[r2SCAN] Zn4Pd3Ir [P4/mmm, no. 123]: average volume per atom = 13.8 A^3/atom
[r²SCAN+rVV10 shifted to the HSE06 gap] NbOBr2 [C2]: refractive index n at 589 nm for polarisation normal to (100) = 2.32, refractive index at 589 nm for light polarized along b = 2.48, refractive index n in the crystallographic c direction at λ = 589 nm = 2.97
[r2SCAN] Fe2LaSi2 [I4/mmm, no. 139]: unscreened Drude plasma frequency ħω_p = 2.79 eV, lowest volume plasmon energy Ep = 15.27 eV, opaque-surface solar absorptance α_sol = 50 %, luminous transmittance of a 10 nm thick film = 28 %, ⟨ε2^inter⟩ (800–2500 nm) = 28
[r²SCAN with HSE06 band edges] ZnMgO2 [R-3m, no. 166], N(O) defect: E_ZPL (electron capture, initial charge 0) = 2.57 eV, average phonon energy for electron capture in charge state 0 = 62 meV
[r2SCAN] AlLuZnSe4 [I-4, no. 82]: average volume per atom = 27.4 A^3/atom
[r²SCAN+rVV10] fcc Ni (111) on hexagonal AlN (0001)A (remark: this method failed a lab check: work of separation): ideal work of separation = 3.25 J/m²
[PET-OMat-S (machine-learned potential)] In5PSb4 [R3m, no. 160]: average volume per atom = 34.5 A^3/atom
[r²SCAN+U shifted to the HSE06 gap] CoFe3V2P6O24 [P1, no. 1]: refractive index extrapolated to infinite wavelength = 1.84, clamped-ion dielectric permittivity ε(∞) = 3.39, refractive index at 589 nm = 1.91, static electronic birefringence = 0.051, double refraction for 589 nm light = 0.062, threshold energy for direct absorption of 1 per micrometer = 2.75 eV
[r2SCAN] Al3Cu2Zr2 [Cmcm, no. 63]: Drude plasma frequency = 2.97 eV, root-mean-square Fermi velocity = 4.36 ×10⁵ m/s, ρ0λ product = 26.5 ×10⁻¹⁶ Ω m², minimum unscreened plasma frequency = 2.66 eV, largest principal plasma frequency = 3.46 eV, product of resistivity and electron mean free path along the most favourable axis = 20.7 ×10⁻¹⁶ Ω m²
[r2SCAN] ZrSc3N3 [I-43m, no. 217]: N(EF) = 0.35 per eV per atom
[r²SCAN+rVV10] EuCsS2 [R-3m, no. 166]: ρλ along the worst axis = 322 ×10⁻¹⁶ Ω m², transport spin polarization Pt = 100 %
[r2SCAN] Cu2InAlSe2S2 [P1]: NN Al–S separation = 2.28 Å, NN Cu–S separation = 2.28 Å, NN Al–Se separation = 2.40 Å, NN In–S separation = 2.50 Å
[r²SCAN with HSE06 band edges] GaVO4 [Cmcm], F on O's site, site 8f at 0 0.24 0.03, in the growth that favours it most (remark: further charges may be stable): defect formation energy at the valence band maximum (q = +1) = -2.03 eV, defect formation energy at the valence band maximum (q = 0) = 0.98 eV
[r²SCAN+U] β-CrSr2O4: b-axis hole mass mh,b = 7.5 mₑ, hole effective mass along [001] = 20 mₑ
[r2SCAN] Al9Rh3Ca2 [C2/c, no. 15]: number of 4d electrons per rhodium atom in filled states = 8.5, band center ε_4d − EF of occupied Rh states = -2.95 eV, number of 3p electrons per aluminum atom in filled states = 2.2, band center ε_3p − EF of occupied Al states = -3.23 eV
[r²SCAN+SOC] V2Ba3Se8 [R-3m, no. 166] (remark: The undoped crystal's own electrons and holes change the coefficient by 10 μV/K or more up to 10¹⁸ per cm³ at 900 K, and the second set's often at heavier doping and lower temperature too. Those values hang on the gap, and on giving electrons and holes the same relaxation time. r2SCAN usually makes a gap too narrow. HSE06 gives these bands a gap of 1.50 eV): intrinsic electrical conductivity in the a direction divided by the relaxation time at 600 K = 0.0018 ×10¹⁸ per Ω m s, intrinsic electrical conductivity in the a direction divided by the relaxation time at 900 K = 0.058 ×10¹⁸ per Ω m s, intrinsic electrical conductivity in the c direction divided by the relaxation time at 600 K = 0.00027 ×10¹⁸ per Ω m s, intrinsic electrical conductivity in the c direction divided by the relaxation time at 900 K = 0.014 ×10¹⁸ per Ω m s